GeSi$_2$O$_2$ (space group P4$_2$/mnm) / r²SCAN / unit-cell volume: 359.4 Å³ / number of formula units Z: 4 / volume per atom: 17.97 Å³